Calculated properties

r2SCAN shifted to the HSE06 gap run on STGS (space group P321, no. 150) finished: ordinary-ray index of refraction at a wavelength of 589 nm = 1.77, index of refraction along c at a wavelength of 589 nm = 1.81
r2SCAN shifted to the HSE06 gap run on Y2Ba3O5Cl2 (space group I4/mmm, no. 139) finished: ordinary-ray index of refraction at a wavelength of 589 nm = 1.89, index of refraction along c at a wavelength of 589 nm = 1.90
r2SCAN+rVV10 shifted to the HSE06 gap run on AlInCa2Se5 (space group Cmc21, no. 36) finished: refractive index n_a at 589 nm = 2.84, refractive index at 589 nm for light polarized along b = 2.82, index of refraction along c at a wavelength of 589 nm = 2.91
r2SCAN+rVV10 shifted to the HSE06 gap run on KPuSn2Cl8 (space group P-1) finished: refractive index at 589 nm in a direction 28° from the a axis = 1.80, 589 nm refractive index along an indicatrix axis inclined at 42° to b = 1.84, refractive index at 589 nm at 40° to the c axis = 1.85
r2SCAN shifted to the HSE06 gap run on Li15(NH)7(NH2) (space group Pc) finished: refractive index at 589 nm at 19° to the c axis = 1.81, refractive index at 589 nm for light polarized along b = 1.83, refractive index at 589 nm in a direction 17° from the a axis = 1.84
r2SCAN+rVV10 shifted to the HSE06 gap run on MoTlO2F3 (space group Imma, no. 74) finished: refractive index n_a at 589 nm = 2.11, refractive index at 589 nm for light polarized along b = 1.82, index of refraction along c at a wavelength of 589 nm = 1.94
r2SCAN+rVV10 shifted to the HSE06 gap run on Ba3SnAs4 (space group Pnma) finished: refractive index n_a at 589 nm = 4.10, refractive index at 589 nm for light polarized along b = 2.73, index of refraction along c at a wavelength of 589 nm = 3.49
r2SCAN shifted to the HSE06 gap run on MgThN2 (space group Pnma) finished: refractive index n_a at 589 nm = 2.85, refractive index at 589 nm for light polarized along b = 3.09, index of refraction along c at a wavelength of 589 nm = 2.99
r2SCAN+rVV10 shifted to the HSE06 gap run on o-silicon diphosphide (space group Pnma, no. 62) finished: refractive index n_a at 589 nm = 3.31, refractive index at 589 nm for light polarized along b = 3.43, index of refraction along c at a wavelength of 589 nm = 3.14
r2SCAN+U+rVV10 shifted to the HSE06 gap run on ReNiF6 (space group P-1, no. 2) finished: 589 nm refractive index along an indicatrix axis inclined at 11° to b = 1.56, refractive index nearly perpendicular to (100) at a wavelength of 589 nm = 1.56, index of refraction along c at a wavelength of 589 nm = 1.72
r2SCAN+rVV10 shifted to the HSE06 gap run on C14H17N5O (space group P-1, no. 2) finished: 589 nm refractive index along an indicatrix axis inclined at 34° to b = 1.55, refractive index at 589 nm at 46° to the c axis = 1.89, refractive index at 589 nm at 44° to the c axis = 2.15
r2SCAN+rVV10 shifted to the HSE06 gap run on PaCuKSe3 (space group Cmcm, no. 63) finished: refractive index n_a at 589 nm = 2.67, refractive index at 589 nm for light polarized along b = 2.35, index of refraction along c at a wavelength of 589 nm = 2.74